Computed values

Q: What does hybrid DFT (HSE06) give for a N_O center in O60Zn20Sn20 glass (site-to-site average) (remark: this method failed its lab check; a learned potential made the glass)?
A: The effective correlation energy U for charge state 0 is 0.16 eV.

Task: estimate the hybrid DFT (HSE06) result for a Mg_i center in O60Y40 glass (site-to-site average) (remark: this method failed its lab check; a learned potential made the glass; only 3 of 6 sites gave a value).
Answer: effective correlation energy U for charge state +1 0.11 eV